Calculated properties

NbSi3C3Sn (space group Pm) by rSCAN => density of states within about 0.2 eV of the Fermi energy 0.318 states/eV per atom
Ti2Ni2Al (space group P4/mbm), (100) surface, 10.1 Å film by r²SCAN => density of states within about 0.2 eV of the Fermi energy 0.895 states/eV per atom
Hf2ZnN (space group R-3m) by r²SCAN => density of states within about 0.2 eV of the Fermi energy 0.353 states/eV per atom, ⟨vF⟩ 4.799 10⁵ m/s, G_VRH 93.99 GPa, aggregate Young's modulus Y (VRH) 234.1 GPa, c11 307.8 GPa, c12 66.10 GPa
sudovikovite (PtSe2) by r2SCAN+SOC => density of states within about 0.2 eV of the Fermi energy 0.143 states/eV per atom
ScGe2 (space group Cmcm), +2.25% shear strain between [100] and [001] by DFT-LDA => density of states within about 0.2 eV of the Fermi energy 0.372 states/eV per atom, E(ε) − E(0) 2.781 meV atom⁻¹, τ_shear 2.265 GPa
RuRhCdSn (space group F-43m) by r²SCAN => density of states within about 0.2 eV of the Fermi energy 0.331 states/eV per atom, ⟨vF⟩ 7.007 10⁵ m/s
ordered W1.5Mo1.5Rh (space group P-4m2) by SOGGA (remark: doubtful) => density of states within about 0.2 eV of the Fermi energy 1.051 states/eV per atom
Zr3PtCu2Al3 (space group P-62m) by DFT-LDA => density of states within about 0.2 eV of the Fermi energy 0.492 states/eV per atom
TlCuO2 (space group P63/mmc) by OFR2 (remark: doubtful: the average over energy may be far from the value at the Fermi level itself, and can even change the other way) => density of states within about 0.2 eV of the Fermi energy 0.664 states/eV per atom
RhNiAgIn3 (space group Amm2), -2% biaxial strain in the (001) plane by GGA-PBEsol => density of states within about 0.2 eV of the Fermi energy 0.412 states/eV per atom, average in-plane stress (tensile positive) -4.316 GPa
YZrAs2 (space group R-3m) by DFT-LDA => density of states within about 0.2 eV of the Fermi energy 0.418 states/eV per atom, ⟨vF⟩ 5.869 10⁵ m/s
Y3Se2(11-20) (space group R-3m), 7.8 Å film by optPBE-vdW => density of states within about 0.2 eV of the Fermi energy 0.974 states/eV per atom
CrSn2 (space group P6222), +1.5% biaxial strain in the (0001) plane, other dimensions held by r2SCAN+SOC => density of states within about 0.2 eV of the Fermi energy 0.645 states/eV per atom, largest atomic spin magnetic moment 3.528 μ_B, largest magnitude of the atomic orbital moment μL 0.017 μ_B
Fe7Ni (space group Im-3m) by r²SCAN => density of states within about 0.2 eV of the Fermi energy 0.398 states/eV per atom, spin polarization around the Fermi energy -30.52 %, largest atomic spin magnetic moment 2.869 μ_B
Fe4RhPd3 (space group P4/mmm) by HISS => density of states within about 0.2 eV of the Fermi energy 0.259 states/eV per atom, spin polarization around the Fermi energy -32.95 %, largest atomic spin magnetic moment 3.636 μ_B
Y2Rh2Co (space group Immm), at 15 GPa by DFT-LDA => density of states within about 0.2 eV of the Fermi energy 0.983 states/eV per atom, spin polarization around the Fermi energy -41.29 %, largest atomic spin magnetic moment 0.680 μ_B
W2IrNi (space group Pmm2) by DFT-LDA => density of states within about 0.2 eV of the Fermi energy 0.652 states/eV per atom, ⟨vF⟩ 4.306 10⁵ m/s
ordered Hf1.5Ti0.5CrSi2 (space group Amm2), +2% uniaxial strain along [100] by GGA-PBEsol => density of states within about 0.2 eV of the Fermi energy 0.547 states/eV per atom, E(ε) − E(0) 3.669 meV atom⁻¹, uniaxial stress (tension positive) 3.853 GPa
Hf2Se (space group P63/mmc) by LAK => density of states within about 0.2 eV of the Fermi energy 0.347 states/eV per atom
B2 PdIn, +3% biaxial strain in the (111) plane, other dimensions held by GGA-PBEsol => density of states within about 0.2 eV of the Fermi energy 0.388 states/eV per atom, ⟨vF⟩ 9.209 10⁵ m/s, E(ε) − E(0) 24.74 meV atom⁻¹, average in-plane stress (tensile positive) 7.598 GPa
HfV2N (space group P4/nmm), on the lattice of HfTa2N by r²SCAN (remark: doubtful) => density of states within about 0.2 eV of the Fermi energy 0.542 states/eV per atom, spin polarization around the Fermi energy -4.37 %, largest atomic spin magnetic moment 1.905 μ_B
Y2Ir6B (space group Fm-3m), +2% biaxial strain in the (001) plane by HSE => density of states within about 0.2 eV of the Fermi energy 0.346 states/eV per atom, E(ε) − E(0) 15.33 meV atom⁻¹, average in-plane stress (tensile positive) 7.768 GPa
Mg2ZrCu (space group Cmcm) by TM => density of states within about 0.2 eV of the Fermi energy 0.727 states/eV per atom
Zr3MoPd2Si3 (space group Amm2) by r²SCAN => density of states within about 0.2 eV of the Fermi energy 0.460 states/eV per atom
FeCo3Zn4 (space group P4/mmm) by GGA-PBEsol => density of states within about 0.2 eV of the Fermi energy 1.333 states/eV per atom, spin polarization around the Fermi energy -75.95 %, largest atomic spin magnetic moment 2.367 μ_B
Hf5TaFe4(110) (space group P4/mmm), 4.4 Å film by r²SCAN => density of states within about 0.2 eV of the Fermi energy 1.113 states/eV per atom
Zr3Se2 (space group I4/mmm) by BEEF-vdW => density of states within about 0.2 eV of the Fermi energy 0.387 states/eV per atom, G_VRH 38.12 GPa, aggregate Young's modulus Y (VRH) 91.49 GPa, c11 165.0 GPa, c12 88.40 GPa, c13 18.13 GPa
HfAgCu (space group P4/nmm) by optB86b-vdW => density of states within about 0.2 eV of the Fermi energy 0.535 states/eV per atom
Mn2CrGeS6 (space group R3) by GAM => density of states within about 0.2 eV of the Fermi energy 0.372 states/eV per atom, spin polarization around the Fermi energy 24.96 %, largest atomic spin magnetic moment 3.994 μ_B
Cd3SeTe2 (space group I4/mmm) by GGA-PBEsol => density of states within about 0.2 eV of the Fermi energy 0.373 states/eV per atom
IrNi2Ge4 (space group R-3m) by r²SCAN => density of states within about 0.2 eV of the Fermi energy 0.324 states/eV per atom
β-ZrSi by SCAN => density of states within about 0.2 eV of the Fermi energy 0.253 states/eV per atom, ⟨vF⟩ 5.054 10⁵ m/s